Calculated properties

According to HSE06, an Ag interstitial defect (Agᵢ) in Si₃₃.₃₃O₆₆.₆₇ glass (remark: this method missed its lab check; a learned potential made the glass; HSE06 spreads holes too much in silica) has a std. dev. over sites, vertical level vs. VBM, +2 → +1 of 0.19 eV, a std. dev. over sites, vertical level vs. VBM, +1 → 0 of 0.22 eV, a std. dev. over sites, vertical level vs. VBM, 0 → +1 of 0.47 eV, a std. dev. over sites, vertical level vs. VBM, 0 → -1 of 0.14 eV and a std. dev. over sites, vertical level vs. VBM, -1 → 0 of 0.77 eV.

According to HSE06, an Ir_Ga center in InGaZnO₄ glass (remark: this method missed its lab check; a learned potential made the glass) has a std. dev. over sites, vertical level vs. VBM, +2 → +1 of 0.21 eV, a std. dev. over sites, vertical level vs. VBM, +1 → +2 of 0.23 eV, a std. dev. over sites, vertical level vs. VBM, 0 → +1 of 0.16 eV, a std. dev. over sites, vertical level vs. VBM, -1 → 0 of 0.31 eV and a std. dev. over sites, vertical level vs. VBM, -2 → -1 of 0.41 eV.

At the HSE06 level, a vanadium atom occupying an In site in In₄₀O₆₀ glass (remark: this method missed its lab check; a learned potential made the glass) shows a std. dev. over sites, vertical level vs. VBM, +1 → +2 of 0.29 eV and a std. dev. over sites, vertical level vs. VBM, 0 → +1 of 0.31 eV.

At the HSE06 level, a La atom occupying a Si site (LaSi) in Si₃₆.₃₆N₁₈.₁₈O₄₅.₄₅ glass (remark: this method missed its lab check in oxides; a learned potential made the glass; HSE06 spreads holes too much in silica) shows a std. dev. over sites, vertical level vs. VBM, 0 → -1 of 0.53 eV.

According to HSE06, interstitial F in amorphous TiO2 (remark: this method missed its lab check; a learned potential made the glass; only 3 of 6 sites gave a value) has a std. dev. over sites, vertical level vs. VBM, 0 → -1 of 0.22 eV.

According to HSE06, a Eu atom occupying a Ta site (EuTa) in Ta₂₈.₅₇O₇₁.₄₃ glass (remark: this method missed its lab check; a learned potential made the glass; only 2 of 6 sites gave a value) has a std. dev. over sites, vertical level vs. VBM, -2 → -1 of 0.18 eV.

At the HSE06 level, Cu on Sn's site in amorphous SnO2 (remark: this method missed its lab check; a learned potential made the glass; only 3 of 6 sites gave a value) shows a std. dev. over sites, vertical level vs. VBM, -1 → 0 of 0.12 eV.

At the HSE06 level, a Mg atom occupying an Al site (MgAl) in Al₅₀N₅₀ glass (remark: this method missed its lab check in oxides; a learned potential made the glass; only 3 of 6 sites gave a value) shows a std. dev. over sites, vertical level vs. VBM, 0 → -1 of 0.56 eV.

According to HSE06, a C atom occupying a Si site (CSi) in La₁₈.₁₈Si₁₈.₁₈O₆₃.₆₄ glass (remark: this method missed its lab check; a learned potential made the glass; only 2 of 6 sites gave a value) has a std. dev. over sites, vertical level vs. VBM, +1 → 0 of 0.45 eV.

According to HSE06, a Ru atom occupying a Ge site (RuGe) in Ge₃₃.₃₃O₆₆.₆₇ glass (remark: this method missed its lab check; a learned potential made the glass; often inside a band) has a std. dev. over sites, vertical level vs. VBM, +1 → +2 of 0.31 eV and a std. dev. over sites, vertical level vs. VBM, 0 → -1 of 0.53 eV.

According to HSE06, Zr on Ti's site in amorphous SrTiO3 (remark: this method missed its lab check; a learned potential made the glass; only 3 of 6 sites gave a value) has a std. dev. over sites, vertical level vs. VBM, +1 → 0 of 0.16 eV.

According to HSE06, interstitial B in amorphous Si3N4 (remark: this method missed its lab check in oxides; a learned potential made the glass) has a std. dev. over sites, vertical level vs. VBM, +2 → +1 of 0.75 eV.

At the HSE06 level, Sb on W's site in amorphous WO3 (remark: this method missed its lab check; a learned potential made the glass) shows a std. dev. over sites, vertical level vs. VBM, 0 → -1 of 0.34 eV, a std. dev. over sites, vertical level vs. VBM, -2 → -1 of 0.61 eV and a std. dev. over sites, vertical level vs. VBM, -3 → -2 of 0.46 eV.

At the HSE06 level, a S atom occupying an O site (SO) in La₁₈.₁₈Hf₁₈.₁₈O₆₃.₆₄ glass (remark: this method missed its lab check; a learned potential made the glass; only 2 of 6 sites gave a value) shows a std. dev. over sites, vertical level vs. VBM, +2 → +1 of 0.18 eV.

According to HSE06, a Mn atom occupying an Al site (MnAl) in Al₄₀O₆₀ glass (remark: this method missed its lab check; a learned potential made the glass; only 3 of 6 sites gave a value) has a std. dev. over sites, vertical level vs. VBM, +2 → +1 of 0.07 eV.

According to HSE06, a Re atom occupying a Si site (ReSi) in Si₄₀N₄₀O₂₀ glass (remark: this method missed its lab check in oxides; a learned potential made the glass; only 3 of 6 sites gave a value; often inside a band) has a std. dev. over sites, vertical level vs. VBM, +1 → +2 of 0.04 eV.

At the HSE06 level, C on O's site in amorphous ZnSnO3 (remark: this method missed its lab check; a learned potential made the glass; only 2 of 6 sites gave a value) shows a std. dev. over sites, vertical level vs. VBM, +1 → +2 of 0.53 eV and a std. dev. over sites, vertical level vs. VBM, -1 → -2 of 0.24 eV.